Calculated properties

Ti3Ni2Ga3 (P-62m)
functional: r2SCAN meta-GGA
E_above_hull: 53 meV/atom
crystal binding energy relative to isolated atoms: 4.50 eV/atom
density of states at the Fermi level: 0.64 per eV per atom
bare linear specific-heat coefficient γb: 12.00 mJ/(mol K²)
crystal density: 6.78 g/cm³

Cu2GeTe2S (Imm2)
functional: r2SCAN meta-GGA
E_above_hull: 57 meV/atom
crystal binding energy relative to isolated atoms: 3.36 eV/atom
density of states at the Fermi level: 0.22 per eV per atom
bare linear specific-heat coefficient γb: 3.06 mJ/(mol K²)
crystal density: 5.67 g/cm³
formation energy with SOC: -0.168 eV/atom

LaPt2Si2 (P4/nmm)
functional: r2SCAN meta-GGA
E_above_hull: 0.0 meV/atom
crystal binding energy relative to isolated atoms: 6.11 eV/atom
density of states at the Fermi level: 0.49 per eV per atom
bare linear specific-heat coefficient γb: 5.80 mJ/(mol K²)
crystal density: 10.62 g/cm³
formation energy with SOC: -1.177 eV/atom

Ti3PdC (Imma)
functional: r2SCAN meta-GGA
E_above_hull: 0.0 meV/atom
crystal binding energy relative to isolated atoms: 5.85 eV/atom
density of states at the Fermi level: 0.41 per eV per atom
bare linear specific-heat coefficient γb: 4.85 mJ/(mol K²)
crystal density: 6.12 g/cm³

Ti7TaN8 (Fm-3m)
functional: r2SCAN meta-GGA
E_above_hull: 30 meV/atom
crystal binding energy relative to isolated atoms: 6.78 eV/atom
density of states at the Fermi level: 0.39 per eV per atom
bare linear specific-heat coefficient γb: 14.9 mJ/(mol K²)
crystal density: 6.76 g/cm³
formation energy with SOC: -1.839 eV/atom

CaSc4Rh5 (P4/mmm)
functional: r2SCAN meta-GGA
E_above_hull: 0.0 meV/atom
crystal binding energy relative to isolated atoms: 5.48 eV/atom
density of states at the Fermi level: 0.28 per eV per atom
bare linear specific-heat coefficient γb: 6.7 mJ/(mol K²)
crystal density: 7.12 g/cm³

Pd8Au2B (Imm2)
functional: r2SCAN meta-GGA
E_above_hull: 48 meV/atom
crystal binding energy relative to isolated atoms: 4.29 eV/atom
density of states at the Fermi level: 0.67 per eV per atom
bare linear specific-heat coefficient γb: 17.5 mJ/(mol K²)
crystal density: 12.72 g/cm³
formation energy with SOC: -0.130 eV/atom

K3PaU2Te6 (C2/m)
functional: r2SCAN+rVV10
E_above_hull: 10 meV/atom
crystal binding energy relative to isolated atoms: 4.27 eV/atom
density of states at the Fermi level: 0.29 per eV per atom
bare linear specific-heat coefficient γb: 8.0 mJ/(mol K²)
crystal density: 6.12 g/cm³
formation energy with SOC: -1.188 eV/atom

TiPtCu4 (F-43m)
functional: r2SCAN meta-GGA
E_above_hull: 39 meV/atom
crystal binding energy relative to isolated atoms: 4.63 eV/atom
density of states at the Fermi level: 0.25 per eV per atom
bare linear specific-heat coefficient γb: 3.48 mJ/(mol K²)
crystal density: 10.88 g/cm³
formation energy with SOC: -0.298 eV/atom

NbMo7 (P4/mmm)
functional: r2SCAN meta-GGA
E_above_hull: 0.0 meV/atom
crystal binding energy relative to isolated atoms: 5.78 eV/atom
density of states at the Fermi level: 0.44 per eV per atom
bare linear specific-heat coefficient γb: 8.24 mJ/(mol K²)
crystal density: 9.98 g/cm³

tetragonal Sr8Fe8O23
functional: r2SCAN+U
E_above_hull: 2 meV/atom
density of states at the Fermi level: 0.07 per eV per atom
bare linear specific-heat coefficient γb: 6.2 mJ/(mol K²)
crystal density: 5.47 g/cm³

Ir2TaIn (P4/mmm)
functional: r2SCAN meta-GGA
E_above_hull: 79 meV/atom
crystal binding energy relative to isolated atoms: 6.63 eV/atom
density of states at the Fermi level: 0.51 per eV per atom
bare linear specific-heat coefficient γb: 4.80 mJ/(mol K²)
crystal density: 17.27 g/cm³
formation energy with SOC: -0.468 eV/atom

La6BiAs3Te2 (C2/m)
functional: r2SCAN+rVV10
E_above_hull: 7 meV/atom
crystal binding energy relative to isolated atoms: 5.30 eV/atom
density of states at the Fermi level: 0.39 per eV per atom
bare linear specific-heat coefficient γb: 11.0 mJ/(mol K²)
crystal density: 6.61 g/cm³
formation energy with SOC: -1.793 eV/atom

BaAuZn2Ga (Imm2)
functional: r2SCAN meta-GGA
E_above_hull: 81 meV/atom
crystal binding energy relative to isolated atoms: 2.67 eV/atom
density of states at the Fermi level: 0.43 per eV per atom
bare linear specific-heat coefficient γb: 5.10 mJ/(mol K²)
crystal density: 7.92 g/cm³
formation energy with SOC: -0.424 eV/atom

inverse Heusler Fe2CoGa
functional: r2SCAN meta-GGA
E_above_hull: 69 meV/atom
crystal binding energy relative to isolated atoms: 4.34 eV/atom
density of states at the Fermi level: 0.69 per eV per atom
bare linear specific-heat coefficient γb: 6.52 mJ/(mol K²)
crystal density: 8.49 g/cm³

Cs3Pu3SbSe8 (R-3m)
functional: r2SCAN+rVV10
E_above_hull: 16 meV/atom
crystal binding energy relative to isolated atoms: 4.04 eV/atom
density of states at the Fermi level: 0.65 per eV per atom
bare linear specific-heat coefficient γb: 23.1 mJ/(mol K²)
crystal density: 5.99 g/cm³
formation energy with SOC: -1.510 eV/atom

Bi2Nb3Se6 (P63/mcm)
functional: r2SCAN+rVV10
E_above_hull: 10 meV/atom
crystal binding energy relative to isolated atoms: 4.60 eV/atom
density of states at the Fermi level: 0.38 per eV per atom
bare linear specific-heat coefficient γb: 9.9 mJ/(mol K²)
crystal density: 6.99 g/cm³
formation energy with SOC: -0.828 eV/atom

Y12Pd5In (Immm)
functional: r2SCAN meta-GGA
E_above_hull: 4 meV/atom
crystal binding energy relative to isolated atoms: 4.63 eV/atom
density of states at the Fermi level: 0.79 per eV per atom
bare linear specific-heat coefficient γb: 33.7 mJ/(mol K²)
crystal density: 5.97 g/cm³

Y4NpS5 (I4/mmm)
functional: r2SCAN meta-GGA
E_above_hull: 2 meV/atom
crystal binding energy relative to isolated atoms: 5.79 eV/atom
density of states at the Fermi level: 0.47 per eV per atom
bare linear specific-heat coefficient γb: 11.1 mJ/(mol K²)
crystal density: 5.86 g/cm³
formation energy with SOC: -2.209 eV/atom

Sc4MgRh (F-43m)
functional: r2SCAN meta-GGA
E_above_hull: 19 meV/atom
crystal binding energy relative to isolated atoms: 4.25 eV/atom
density of states at the Fermi level: 1.03 per eV per atom
bare linear specific-heat coefficient γb: 14.58 mJ/(mol K²)
crystal density: 3.83 g/cm³

MgPtTaO6 (P42nm)
functional: r2SCAN meta-GGA
E_above_hull: 78 meV/atom
crystal binding energy relative to isolated atoms: 5.64 eV/atom
density of states at the Fermi level: 0.27 per eV per atom
bare linear specific-heat coefficient γb: 5.67 mJ/(mol K²)
crystal density: 8.21 g/cm³
formation energy with SOC: -2.057 eV/atom

Ag2Br2Cl (C2/m)
functional: r2SCAN+rVV10
E_above_hull: 8 meV/atom
crystal binding energy relative to isolated atoms: 2.58 eV/atom
density of states at the Fermi level: 0.35 per eV per atom
bare linear specific-heat coefficient γb: 4.15 mJ/(mol K²)
crystal density: 5.46 g/cm³

Mg2Ag3Zn (Cmmm)
functional: r2SCAN meta-GGA
E_above_hull: 7 meV/atom
crystal binding energy relative to isolated atoms: 2.41 eV/atom
density of states at the Fermi level: 0.24 per eV per atom
bare linear specific-heat coefficient γb: 3.42 mJ/(mol K²)
crystal density: 7.08 g/cm³

Bi2NiRhO6 (P21/c)
functional: r2SCAN+U
E_above_hull: 45 meV/atom
density of states at the Fermi level: 0.24 per eV per atom
bare linear specific-heat coefficient γb: 5.7 mJ/(mol K²)
crystal density: 9.30 g/cm³
formation energy with SOC: -1.122 eV/atom

Ti4AlC2As (P-6m2)
functional: r2SCAN meta-GGA
E_above_hull: 49 meV/atom
crystal binding energy relative to isolated atoms: 5.94 eV/atom
density of states at the Fermi level: 0.55 per eV per atom
bare linear specific-heat coefficient γb: 10.32 mJ/(mol K²)
crystal density: 4.85 g/cm³

pentlandite-type Co8PdS8
functional: r2SCAN meta-GGA
E_above_hull: 53 meV/atom
crystal binding energy relative to isolated atoms: 4.28 eV/atom
density of states at the Fermi level: 0.41 per eV per atom
bare linear specific-heat coefficient γb: 16.5 mJ/(mol K²)
crystal density: 5.66 g/cm³

Ba2SrBiO5 (Cmc21)
functional: r2SCAN meta-GGA
E_above_hull: 91 meV/atom
crystal binding energy relative to isolated atoms: 4.80 eV/atom
density of states at the Fermi level: 0.09 per eV per atom
bare linear specific-heat coefficient γb: 1.89 mJ/(mol K²)
crystal density: 6.58 g/cm³
formation energy with SOC: -2.265 eV/atom

HfNi2Al5 (I4/mmm)
functional: r2SCAN meta-GGA
E_above_hull: 13 meV/atom
crystal binding energy relative to isolated atoms: 4.78 eV/atom
density of states at the Fermi level: 0.28 per eV per atom
bare linear specific-heat coefficient γb: 5.28 mJ/(mol K²)
crystal density: 6.26 g/cm³
formation energy with SOC: -0.578 eV/atom

YFeSb2 (P4/nmm)
functional: r2SCAN meta-GGA
E_above_hull: 108 meV/atom
crystal binding energy relative to isolated atoms: 4.06 eV/atom
density of states at the Fermi level: 0.35 per eV per atom
bare linear specific-heat coefficient γb: 3.28 mJ/(mol K²)
crystal density: 6.98 g/cm³
formation energy with SOC: -0.591 eV/atom

LaPdAgAl2 (P4/nmm)
functional: r2SCAN meta-GGA
E_above_hull: 56 meV/atom
crystal binding energy relative to isolated atoms: 4.23 eV/atom
density of states at the Fermi level: 0.64 per eV per atom
bare linear specific-heat coefficient γb: 7.55 mJ/(mol K²)
crystal density: 6.56 g/cm³

Sc6AuAs2Se3 (C2/m)
functional: r2SCAN meta-GGA
E_above_hull: 46 meV/atom
crystal binding energy relative to isolated atoms: 4.99 eV/atom
density of states at the Fermi level: 0.47 per eV per atom
bare linear specific-heat coefficient γb: 13.3 mJ/(mol K²)
crystal density: 5.70 g/cm³
formation energy with SOC: -1.592 eV/atom

BiNi2Se2 (P63/mmc)
functional: r2SCAN+rVV10
E_above_hull: 111 meV/atom
crystal binding energy relative to isolated atoms: 3.75 eV/atom
density of states at the Fermi level: 0.47 per eV per atom
bare linear specific-heat coefficient γb: 5.50 mJ/(mol K²)
crystal density: 8.44 g/cm³
formation energy with SOC: -0.174 eV/atom